[r²SCAN] Sr2GeS4 (Ama2): G-modulus = 19 GPa, modulus of elasticity in tension = 49 GPa
[r2SCAN+rVV10] Ac2AsBr2 (R-3m): volume = 35.3 Å^3/atom
[r²SCAN] orthorhombic RbBa2BiO5 (#71): largest phonon frequency in the Brillouin zone = 623 1/cm, maximum ωLO(Γ) = 588 1/cm, average phonon wavenumber = 229 1/cm, Debye characteristic temperature from the first moment of the phonon spectrum = 439 K, maximum phonon gap width Δω_max = 29 1/cm, zero-point vibrational energy (ZPVE) = 42.5 meV/atom
[r2SCAN+rVV10] Ruddlesden-Popper dibarium stannate, (001) facet: surface ionization energy = 3.89 eV